DFT results

Q: What does r²SCAN give for Cu<sub>5</sub>S<sub>4</sub> (I-42m)?
A: The field gradient Vzz (S) is 3.50 ×10²¹ V/m², the field gradient's asymmetry (S) is 0.03, the quadrupole coupling size (S) is 5.88 MHz and the highest NQR line (S) is 2.94 MHz.

Q: What does r²SCAN+rVV10 give for Rb<sub>2</sub>LiTaSe<sub>4</sub> (Fddd)?
A: The field gradient Vzz (Se) is 2.07 ×10²¹ V/m² and the field gradient's asymmetry (Se) is 0.45.

Q: What does r²SCAN give for KTlZrF<sub>6</sub> (P-31c)?
A: The field gradient Vzz (K) is 1.67 ×10²¹ V/m², the field gradient's asymmetry (K) is 0.00, the quadrupole coupling size (K) is 2.43 MHz, the highest NQR line (K) is 1.21 MHz, the field gradient Vzz (Tl) is 5.94 ×10²¹ V/m² and the field gradient's asymmetry (Tl) is 0.00.

Task: estimate the r²SCAN result for La(OH)<sub>2</sub>I (P2<sub>1</sub>/m).
Answer: field gradient Vzz (La) 13.9 ×10²¹ V/m², field gradient's asymmetry (La) 0.27, quadrupole coupling size (La) 69.0 MHz, highest NQR line (La) 14.7 MHz, field gradient Vzz (I) 13.4 ×10²¹ V/m² and field gradient's asymmetry (I) 0.21